Calculated properties

* GeVO2 (R-3m): DFT-r2SCAN energy above hull (E_hull) 184 meV per atom, E_coh 5.38 eV/atom, DOS(EF) 0.18 per eV per atom, γ_bare 1.68 mJ/(mol K²), mass density 5.43 g/cm^3
* GeSi3O8 (P2/m): PET-OMAD-S (machine-learned potential) min. optical phonon freq. at Γ (imag. as negative) 192.5 1/cm, average linear CTE at 300 K 4.585 ×10⁻⁶ K⁻¹, macroscopic Grüneisen parameter at 300 K 1.189, heat capacity at constant pressure (300 K) 181.7 J/(mol K), S(298.15 K) 122.5 J/(mol K)
* orthorhombic Sc2ZnIn2 (Amm2): DFT-r2SCAN energy above hull (E_hull) 46 meV per atom, E_coh 3.33 eV/atom, DOS(EF) 0.51 per eV per atom, γ_bare 6.05 mJ/(mol K²), mass density 6.14 g/cm^3
* hexagonal TaVB4 (P6/mmm): DFT-r2SCAN energy above hull (E_hull) 35 meV per atom, E_coh 6.96 eV/atom, DOS(EF) 0.36 per eV per atom, γ_bare 5.04 mJ/(mol K²), mass density 8.97 g/cm^3, formation energy with SOC -0.725 eV/atom
* tetragonal Sr(AsF6)2 (I-42d): DFT-r2SCAN constant-volume heat capacity at 50 K 86 J/(mol K), constant-volume heat capacity at 100 K 144 J/(mol K), constant-volume heat capacity at 200 K 237 J/(mol K), constant-volume heat capacity at 298 K 291 J/(mol K), constant-volume heat capacity at 600 K 348 J/(mol K), constant-volume heat capacity at 1000 K 364 J/(mol K)
* cubic V6GaGe (Pm-3): DFT-r2SCAN energy above hull (E_hull) 25 meV per atom, E_coh 4.65 eV/atom, DOS(EF) 1.18 per eV per atom, γ_bare 22.24 mJ/(mol K²), mass density 6.86 g/cm^3
* cubic TaFe4Al (F-43m): DFT-r2SCAN energy above hull (E_hull) 47 meV per atom, E_coh 5.18 eV/atom, DOS(EF) 0.52 per eV per atom, γ_bare 7.32 mJ/(mol K²), mass density 9.27 g/cm^3, formation energy with SOC -0.147 eV/atom
* tetragonal TaRh2 (I41/amd): DFT-r2SCAN energy above hull (E_hull) 0.0 meV per atom, E_coh 6.91 eV/atom, DOS(EF) 0.47 per eV per atom, γ_bare 3.30 mJ/(mol K²), mass density 14.38 g/cm^3, formation energy with SOC -0.636 eV/atom
* tetragonal Zr2SiAsSe2 (P-4m2): r2SCAN+rVV10 energy above hull (E_hull) 41 meV per atom, E_coh 5.44 eV/atom, DOS(EF) 0.32 per eV per atom, γ_bare 4.50 mJ/(mol K²), mass density 6.48 g/cm^3
* tetragonal MoSn2 (I4/mcm): PBEsol+DMFT Sommerfeld parameter γ 4.371 mJ/(mol K²)
* monoclinic Zn2TeS (Cm): DFT-r2SCAN constant-volume heat capacity at 50 K 32.4 J/(mol K), constant-volume heat capacity at 100 K 63.6 J/(mol K), constant-volume heat capacity at 200 K 87.2 J/(mol K), constant-volume heat capacity at 298 K 93.6 J/(mol K), constant-volume heat capacity at 600 K 98.0 J/(mol K), constant-volume heat capacity at 1000 K 99.2 J/(mol K)
* monoclinic HgZnSe2 (Cm): r2SCAN+rVV10 constant-volume heat capacity at 50 K 43.2 J/(mol K), constant-volume heat capacity at 100 K 73.2 J/(mol K), constant-volume heat capacity at 200 K 91.6 J/(mol K), constant-volume heat capacity at 298 K 96.0 J/(mol K), constant-volume heat capacity at 600 K 98.8 J/(mol K), constant-volume heat capacity at 1000 K 99.6 J/(mol K)
* cubic Ca24Sn3TeO32 (Pm-3m): a learned potential, harmonic, at constant volume, without any electrons' part, on a structure that the potential relaxed and DFT didn't harmonic heat capacity at 298 K by a learned potential 1224 J/(mol K)
* orthorhombic Ti2Ge3Si (C2221): DFT-r2SCAN energy above hull (E_hull) 77 meV per atom, E_coh 4.69 eV/atom, DOS(EF) 0.35 per eV per atom, γ_bare 4.98 mJ/(mol K²), mass density 6.16 g/cm^3
* CuPt4Ni3 (I4/mmm): PBEsol+DMFT Sommerfeld parameter γ 55.248 mJ/(mol K²)
* orthorhombic CaNi5Zn7 (Imm2): DFT-r2SCAN energy above hull (E_hull) 31 meV per atom, E_coh 2.99 eV/atom, DOS(EF) 0.38 per eV per atom, γ_bare 11.8 mJ/(mol K²), mass density 7.48 g/cm^3